Computed values

compound; space group; system; method; result
hexagonal AlCu₃Ti₂(10-10); P6₃/mmc; 8.5-Å-thick slab; DFT-HSE06; work function Φ 3.81 eV
BaAg2SnS2Se2; C2; +1% biaxial strain in the (001) plane; TM; "elastic strain energy 0.743 meV atom⁻¹; mean in-plane stress σ∥ (positive = tensile) 0.461 GPa"
rhombohedral La₆O₁₂W; R-3; neutral O vacancy defect, at (0.04, 0.86, 0.89), Wyckoff 18f, μ_O at the O-rich limit; DFT-r2SCAN; "unrelaxed E_form 6.54 eV; change in net magnetic moment 0.0 μ_B"
orthorhombic HfNTi₃; Pmn2₁; -; DFT-r2SCAN; "elongation of the crystal's equilibrium form 1.04; flatness of the minimum-surface-energy crystal shape 1.08; surface area fraction of the dominant form on the equilibrium crystal shape 38 %; mean surface energy of the equilibrium morphology 2.26 J/m2; formation energy of a 5-nanometer particle -0.565 eV/atom; sphericity of the equilibrium crystal shape 0.95"
monoclinic La₃O₃Sb; C2/m; O vacancy defect, lattice site 4i, frac. coords [0.31, 0, 0.59]; DFT-HSE06; "E(1+/0) - E_VBM 0.68 eV; E_CBM - E(1+/0) 0.62 eV; E(0/1-) - E_VBM 0.76 eV; E_CBM - E(0/1-) 0.54 eV; E(1-/2-) - E_VBM 1.14 eV; E_CBM - E(1-/2-) 0.16 eV"
monoclinic Ba₂GeSi; P2₁/m; -; DFT-r2SCAN; "Ge–Si nearest-neighbor distance 2.57 angstrom; Ba–Si nearest-neighbor distance 3.42 angstrom"
Cs4CrCl6; P4/mnc; -; r2SCAN+U+rVV10; theoretical band gap 1.52 eV
tetragonal Bi₄CaPd₃Sr₂; P-4m2; -; r2SCAN+rVV10; "free-carrier plasma frequency 2.76 eV; square root of the mean-square Fermi velocity 3.91 ×10⁵ m/s; figure of merit ρ0λ 27.7 ×10⁻¹⁶ Ω m²; lowest free-carrier plasma energy 1.65 eV; max. plasma freq. 3.18 eV; ρλ product along the best axis 21.3 ×10⁻¹⁶ Ω m²"